Crystal; Space group; Method; Result
monoclinic SrCrP2O8; C2/m; r²SCAN+U; "m_h* along b 2.6 m₀; effective mass of holes along c* 3.8 m₀; effective mass of holes in the a direction 13 m₀"
orthorhombic Sc2BaS4; Cmcm; r²SCAN; "effective mass of holes in the a direction 0.86 m₀; c-axis hole effective mass 0.90 m₀; m_h* along b 1.1 m₀"